compound  space group  theory  remark  Pugh ratio (K/G)  longitudinal wave speed c_L [km/s]  transverse sound velocity [km/s]  average sound velocity [km/s]  Debye temperature [K]  minimum lattice thermal conductivity [W/m·K]
Ti4NiAg  P4/mmm  r²SCAN  metallic, and in good metals electrons carry most of the heat  2.35  5.72  2.98  3.34  396  1.0
Sr6Ag5Zn  Cmmm  r²SCAN  metallic, and in good metals electrons carry most of the heat  2.04  3.11  1.69  1.89  182  0.38
Ni2CuB  C2/m  r²SCAN  metallic, and in good metals electrons carry most of the heat  2.89  6.04  2.94  3.30  464  1.5
GdPtBi  F-43m  r2SCAN+rVV10  metallic, and in good metals electrons carry most of the heat  2.18  3.60  1.92  2.15  218  0.48
La2Au3Al6  P-62m  r²SCAN  metallic, and in good metals electrons carry most of the heat  2.61  4.35  2.19  2.45  264  0.64
tetragonal Heusler Rh2FeSn  -  r²SCAN  metallic, and in good metals electrons carry most of the heat  2.38  5.44  2.82  3.16  382  1.0
Ag3AuZn  C2/m  r²SCAN  metallic, and in good metals electrons carry most of the heat  3.85  3.57  1.57  1.77  207  0.57
VCr2Ga  Ama2  r²SCAN  metallic, and in good metals electrons carry most of the heat  1.29  5.63  3.48  3.84  473  1.2
Ru2MnAl  P4/mmm  r²SCAN  metallic, and in good metals electrons carry most of the heat  1.65  6.63  3.84  4.26  536  1.4
Sc3PdAl3Ge2  P-62m  r²SCAN  metallic, and in good metals electrons carry most of the heat  1.55  6.41  3.78  4.19  480  1.2
NiIr5  Cm  r²SCAN  metallic, and in good metals electrons carry most of the heat  2.39  5.05  2.62  2.93  364  1.0
BiCrO3  C2/c  r2SCAN+U  -  1.68  5.40  3.11  3.45  450  1.2
Sc2CO  C2/c  r²SCAN  -  1.28  9.33  5.77  6.36  829  2.2
BaPd3Si  Imma  r²SCAN  metallic, and in good metals electrons carry most of the heat  3.49  4.12  1.88  2.11  228  0.58
Sr5Sb3  P63/mcm  r2SCAN+rVV10  metallic, and in good metals electrons carry most of the heat  1.49  3.75  2.24  2.47  223  0.42
Sr2CaYTe4  P2/m  r2SCAN+rVV10  metallic, and in good metals electrons carry most of the heat  1.63  4.01  2.33  2.58  239  0.47